First-principles data

Ba2PdAg3Sb4 (P-4m2); r2SCAN+rVV10; distance to the convex hull 60 meV/atom; atomisation energy per atom 3.57 eV atom⁻¹; N(EF) 0.44 per eV per atom; unrenormalised electronic heat capacity coefficient 10.4 mJ/(mol K²); theoretical density 7.57 g/cm^3; ΔEf with SOC -0.613 eV atom⁻¹
monoclinic La₅U₂S₁₂ (C2/m); r2SCAN+rVV10; distance to the convex hull 97 meV/atom; atomisation energy per atom 5.89 eV atom⁻¹; N(EF) 0.08 per eV per atom; unrenormalised electronic heat capacity coefficient 3.4 mJ/(mol K²); theoretical density 4.94 g/cm^3; ΔEf with SOC -2.213 eV atom⁻¹
Na3CuSb3 (C2/m); r2SCAN+rVV10; distance to the convex hull 28 meV/atom; atomisation energy per atom 2.62 eV atom⁻¹; N(EF) 0.23 per eV per atom; unrenormalised electronic heat capacity coefficient 3.85 mJ/(mol K²); theoretical density 4.63 g/cm^3; ΔEf with SOC -0.348 eV atom⁻¹
monoclinic Au₅Ge₂Te₇ (C2); r2SCAN+rVV10; distance to the convex hull 84 meV/atom; atomisation energy per atom 3.19 eV atom⁻¹; N(EF) 0.27 per eV per atom; unrenormalised electronic heat capacity coefficient 9.0 mJ/(mol K²); theoretical density 8.06 g/cm^3; ΔEf with SOC 0.013 eV atom⁻¹
Sc4In3Ga (P4/mmm); r2SCAN; distance to the convex hull 16 meV/atom; atomisation energy per atom 3.84 eV atom⁻¹; N(EF) 0.55 per eV per atom; unrenormalised electronic heat capacity coefficient 10.40 mJ/(mol K²); theoretical density 5.77 g/cm^3
cubic Nb₆FePt (Pm-3); r2SCAN; distance to the convex hull 21 meV/atom; atomisation energy per atom 6.35 eV atom⁻¹; N(EF) 0.70 per eV per atom; unrenormalised electronic heat capacity coefficient 13.28 mJ/(mol K²); theoretical density 9.87 g/cm^3; ΔEf with SOC -0.241 eV atom⁻¹
hexagonal Ba₃RhN₃ (P6₃/m); r2SCAN; distance to the convex hull 82 meV/atom; atomisation energy per atom 4.25 eV atom⁻¹; N(EF) 0.48 per eV per atom; unrenormalised electronic heat capacity coefficient 7.84 mJ/(mol K²); theoretical density 5.84 g/cm^3
Sc6AuP2Se3 (C2/m); r2SCAN; distance to the convex hull 61 meV/atom; atomisation energy per atom 5.13 eV atom⁻¹; N(EF) 0.51 per eV per atom; unrenormalised electronic heat capacity coefficient 14.3 mJ/(mol K²); theoretical density 5.27 g/cm^3; ΔEf with SOC -1.641 eV atom⁻¹
monoclinic Hf₂TiFe₂Pd₂As₄ (Pm); r2SCAN; distance to the convex hull 37 meV/atom; atomisation energy per atom 4.92 eV atom⁻¹; N(EF) 0.17 per eV per atom; unrenormalised electronic heat capacity coefficient 4.4 mJ/(mol K²); theoretical density 9.25 g/cm^3; ΔEf with SOC -0.696 eV atom⁻¹
cubic Ti₆PdSn (Pm-3); r2SCAN; distance to the convex hull 21 meV/atom; atomisation energy per atom 4.75 eV atom⁻¹; N(EF) 1.00 per eV per atom; unrenormalised electronic heat capacity coefficient 18.88 mJ/(mol K²); theoretical density 6.29 g/cm^3; ΔEf with SOC -0.322 eV atom⁻¹
monoclinic Ti₂Pd₃Au₂ (C2/m); r2SCAN; distance to the convex hull 84 meV/atom; atomisation energy per atom 4.59 eV atom⁻¹; N(EF) 0.65 per eV per atom; unrenormalised electronic heat capacity coefficient 10.64 mJ/(mol K²); theoretical density 12.12 g/cm^3; ΔEf with SOC -0.533 eV atom⁻¹
RbOsSbO6 (Imma); r2SCAN; distance to the convex hull 23 meV/atom; atomisation energy per atom 4.63 eV atom⁻¹; N(EF) 0.09 per eV per atom; unrenormalised electronic heat capacity coefficient 1.89 mJ/(mol K²); theoretical density 6.19 g/cm^3; ΔEf with SOC -1.464 eV atom⁻¹